Computed values

| Compound | Symmetry | Theory | Result |
|---|---|---|---|
| Co<sub>2</sub>CuO<sub>4</sub> spinel | - | PBE | conventional cell volume (Z = 8) 536.2 Å³; volume per atom 9.575 Å³ |
| AgTe<sub>3</sub> | Im-3m, no. 229 | optB86b-vdW | unit cell volume 226.6 Å³; number of formula units Z 2 |
| ZnWMoO6 | P42nm | r²SCAN | unit cell volume (Z = 2) 196.6 Å³; volume per atom 10.92 Å³ |
| V<sub>5</sub>Nb<sub>5</sub>Ta<sub>2</sub> | P2/m, no. 10 | r²SCAN | cell volume 194.1 Å³; number of formula units Z 1; volume per atom 16.17 Å³ |
| Ta3Nb5N12 | Pm | r²SCAN | cell volume V (20 atoms) 200.1 Å³; volume per atom 10.01 Å³ |
| IrMg<sub>2</sub>H<sub>6</sub> | Fm-3m, no. 225 | r²SCAN | unit cell volume 291.2 Å³; number of formula units Z 4 |
| SrLi<sub>8</sub> | P4/nnc, no. 126 | r²SCAN | unit cell volume 457.6 Å³; number of atoms in the cell 18 |
| USb<sub>2</sub>O<sub>6</sub> | P-3m1, no. 164 | MS0 | unit cell volume (Z = 1) 118.7 Å³ |
| TaN | P-6m2, no. 187 | r²SCAN | cell volume V (24 atoms) 257.8 Å³ |
| TiO<sub>2</sub> | P6<sub>2</sub>22, no. 180 | PET-OMat-S (machine-learned potential) | unit cell volume (9 atoms) 182.1 Å³ |
| TiCd<sub>4</sub>Ag<sub>8</sub>Si<sub>3</sub>S<sub>16</sub> | I-4m2, no. 119 | r²SCANh | conventional cell volume 1441 Å³; number of atoms in the cell 64; volume per atom 22.52 Å³ |
| AlGa<sub>4</sub>Sb<sub>3</sub>As<sub>2</sub> | Imm2, no. 44 | HSE06 | unit cell volume 530.3 Å³; number of atoms in the cell 20; volume per atom 26.52 Å³ |